Computed values

Calculations on V3Ag2 (No. 139) with PET-OMat-S (machine-learned potential) yield a unit-cell volume of 152.9 Å³ and a number of formula units Z of 2.
With r²SCAN, we obtain for Mo3Mn3B8 (No. 25) a volume of the conventional unit cell of 124.2 Å³ and a number of formula units Z of 1.
Calculations on fluorite-type SrF2 with PBEsol yield a unit cell volume of 191.5 Å³ and a number of formula units Z of 4.
With r²SCAN, we obtain for La2BeSiN (No. 11) a cell volume (Z = 2) of 203.5 Å³.
With PBEsol, we obtain for Zr3NbC2N2 (No. 187) a unit-cell volume (Z = 1) of 94.34 Å³ and a volume per atom of 11.79 Å³.
With r²SCAN+rVV10, we obtain for AlGe2Si2As (P3m1) a cell volume of 130.5 Å³ and a number of formula units Z of 1.
With PBEsol, we obtain for Sn2Co (No. 140) a unit cell volume (12 atoms) of 212.8 Å³.
Calculations on AgRhF4 (No. 65) with r²SCAN yield a cell volume V of 176.6 Å³, a number of formula units Z of 2 and a volume per atom of 14.72 Å³.
Calculations on Ni3Cu4 (I4/mmm) with EAM (force field) yield a volume of the unit cell of 160.2 Å³ and a number of atoms in the cell of 14.
With PBEsol, we obtain for Ga2AlSb3 (No. 119) a unit cell volume (12 atoms) of 344.1 Å³.
With r²SCAN, we obtain for LaP3O9 (No. 20) a unit cell volume (52 atoms) of 729.0 Å³.
Calculations on SnSiC2 (No. 115) with rSCAN yield a cell volume of 51.62 Å³ and a number of formula units Z of 1.
With MACE-MPA-0 (machine-learned potential), we obtain for ScInGa2N4 (No. 6) a conventional cell volume (8 atoms) of 107.3 Å³ and a volume per atom of 13.41 Å³.
Calculations on LaEu2PdPt2Pb3 (No. 38) with r²SCAN yield a unit cell volume (18 atoms) of 442.6 Å³ and a volume per atom of 24.59 Å³.
Calculations on CaNbO2N (I4cm) with r²SCAN yield a unit cell volume (20 atoms) of 248.6 Å³.
Calculations on Cu7Ni5Al4 (No. 215) with PBE yield a volume of the unit cell of 191.9 Å³ and a number of formula units Z of 1.
Calculations on CdGeAs2 (Aem2) with PBEsol yield a volume of the conventional unit cell (Z = 8) of 807.6 Å³.
With r²SCAN, we obtain for K2PtH4 (P42/mnm) a cell volume (Z = 2) of 252.6 Å³.
Calculations on ScNiPb (No. 62) with r²SCAN yield a unit cell volume (12 atoms) of 226.3 Å³.
With r²SCAN, we obtain for La2PdGa10 (I4/mmm) a volume of the conventional unit cell (Z = 2) of 508.0 Å³.
Calculations on Sr3Sc2Cu2O5Se2 (No. 139) with SevenNet-l3i5 (machine-learned potential) yield a cell volume V (Z = 2) of 458.8 Å³.
Calculations on TaMo4 (R-3m) with EAM (force field) yield a unit cell volume (hexagonal axes, Z = 3) of 240.1 Å³.
Calculations on B2ONF (Cmcm) with r²SCAN+rVV10 yield a unit-cell volume (Z = 4) of 203.2 Å³.
With r²SCAN+rVV10, we obtain for NbRuS4 (C2/m) a unit cell volume of 453.4 Å³ and a number of atoms in the cell of 24.
Calculations on SrInGaO4 (No. 82) with HSE06 yield a unit cell volume of 225.5 Å³ and a number of formula units Z of 2.
Calculations on ZnGa2Po4 (No. 39) with PET-MAD-S 1.6 (machine-learned potential) yield a volume of the unit cell (28 atoms) of 925.8 Å³.
Calculations on L12 LaPd3 (No. 221) with PBEsol yield a unit cell volume (Z = 1) of 71.54 Å³.
Calculations on Zr4N4TeSe (No. 12) with r²SCAN yield a unit cell volume of 642.8 Å³, a number of atoms in the cell of 40 and a volume per atom of 16.07 Å³.
Calculations on Ti2TaO5N (I41md) with HSE06 yield a volume of the conventional unit cell of 428.4 Å³ and a number of atoms in the cell of 36.
With r²SCAN, we obtain for Mn3Ga (No. 225) a volume of the conventional unit cell (Z = 4) of 233.4 Å³.
Calculations on Nb6Mo5Ni (No. 71) with HSE06 yield a unit cell volume of 387.3 Å³ and a number of formula units Z of 2.
Calculations on rock-salt BaO (No. 225) with PBEsol yield a volume of the conventional unit cell (Z = 4) of 168.0 Å³ and a volume per atom of 21.01 Å³.